According to r²SCAN, CaGa2As2 (P63/mmc) has a CV at 50 K of 36.0 J/(mol K), a CV at 100 K of 80.0 J/(mol K), a CV at 200 K of 110.0 J/(mol K), a CV at 298 K of 117.5 J/(mol K), a CV at 600 K of 123.0 J/(mol K) and a CV at 1000 K of 124.0 J/(mol K).